Computed values

[r²SCAN] Gd2Co2I in P-6m2: modulus of the Gd atomic spin moment with SO coupling = 7.26 μB, modulus of the Co atomic spin moment with SO coupling = 1.64 μB
[r²SCAN] Zr2Te in Pnma, 300 K (remark: metallic, and in good metals electrons carry most of the heat; the lattice part leaves out scattering by electrons, so may be too high): lattice thermal conductivity (k_L) = 4.2 W/m·K, monoisotopic lattice thermal conductivity = 4.3 W/m·K, lattice thermal conductivity κ_L for 100 nm grains = 2.8 W/m·K, lattice thermal diffusivity = 2.4 mm²/s, C_V/V = 1.72 MJ/(m³ K), heat-capacity-weighted anharmonic phonon linewidth as a percentage of frequency = 0.56
[r²SCAN and HSE06] α-copper(II) iodate (remark: signs depend on the cell's orientation): d14 coefficient = 2.8 pC/N, d16 coefficient = 40.8 pC/N, d21 coefficient = -1.1 pC/N, d22 coefficient = 45.6 pC/N, d23 coefficient = -7.5 pC/N, d25 coefficient = 5.5 pC/N
[r²SCAN] Sc8AsP3Te3 in R-3m: plasma energy = 2.47 eV, r.m.s. Fermi speed = 3.19 ×10⁵ m/s, ρ_0 × λ = 28.7 ×10⁻¹⁶ Ω m², lowest plasma frequency ω_p = 1.46 eV, largest intraband plasma frequency = 2.84 eV, ρ_0λ along the best axis = 22.1 ×10⁻¹⁶ Ω m²
[r²SCAN+rVV10] Ba2YScS5 in Cmc21, 300 K: 50% quantile of the κ_L-weighted phonon frequency distribution for a 100 nm grain size = 55 1/cm, 90% quantile of the κ_L-weighted phonon frequency distribution for a 100 nm grain size = 261 1/cm
[r²SCAN with HSE06 band edges] double perovskite Sr2NdTaO6, F replacing O (FO), Wyckoff position 4e at (0.18, 0.04, 0.27) (remark: further charges may be stable): no-phonon line energy for hole trapping by the defect in charge state 0 = 4.84 eV, structural relaxation energy after a defect of charge 0 captures a hole = 1.02 eV, mean phonon energy of the q → q + 1 hole-capture transition with q = 0 = 76 meV, lower limit on the Huang–Rhys factor for hole capture by a center of charge 0 = 13.5, ΔE_b (classical, nonradiative hole capture, q = 0) = 3.58 eV, photoluminescence peak energy for radiative recombination of a valence-band hole with the defect in charge state 0 = 3.82 eV
[r²SCAN+rVV10] Li(110) on Hf-ended SrHfO3(010) (orthorhombic perovskite structure) (remark: this method failed a lab check: a work of adhesion's change between two substrates): work of separation = 1.24 J/m², work of adhesion W_ad (at most 2γ_metal) = 1.10 J/m², wetting angle = 0 degrees
[r²SCAN+rVV10 shifted to the HSE06 gap] Rb2TaBr6 in Fm-3m: RI (long-wavelength limit) = 2.15, optical dielectric constant = 4.61, 589 nm refractive index = 1.74, threshold energy for direct absorption of 1 per micrometer = 1.38 eV, calculated offset of the absorption onset above the band gap = 0.27 eV, threshold energy for direct absorption of 10 per micrometer = 1.39 eV
[PBEsol] InScAl3N5 in R3m, -1.2% uniaxial strain along [0001]: lowest optical phonon frequency at Γ (imaginary shown as negative) = 66.90 1/cm, average ε_∞ = 5.759, static refractive index n(0) averaged over directions = 2.400, linear birefringence (e-ray index minus o-ray index) = -0.047
[optB86b-vdW] CsCu4S3 in P4/mmm: total magnetic moment per atom = 0.00 Bohr magnetons per atom
[PET-MAD-S 1.6 (machine-learned potential)] Y3ZnN in Pm-3m: bulk elastic modulus = 77 GPa
[r²SCAN] Na3Pb2NpS6 in C2/m: hole effective mass along the b axis = 0.99 m_0, effective mass of holes at 5° to the bc-plane normal = 1.6 m_0, hole effective mass at 5 degrees from the crystallographic c direction = 7.8 m_0
[r²SCAN] Ti6SiN4 in Cmcm: unscreened intraband plasma energy = 3.15 eV, lowest unscreened intraband plasma energy over electric-field directions = 2.72 eV, lowest bulk plasmon energy = 16.23 eV, plasmonic figure of merit −ε′/ε″ at 633 nm = 0.25, absorptance averaged over the solar spectrum in the opaque limit = 40 %, light transmittance τ_v of a 10 nm layer = 24 %
[HSE06+BSE] LuOBr, sheet (remark: doubtful): lowest direct exciton binding energy = 0.965 eV, photon energy of the first optically allowed exciton resonance = 4.503 eV
[r²SCAN+rVV10] C9H15ClN2O3 in P21: effective mass of electrons = 3.70 m_0
[r²SCAN+rVV10 with HSE06 band edges] rock-salt CaSe in Fm-3m, interstitial Li, in the growth that favours it most: E_form (E_F at midgap) = -0.12 eV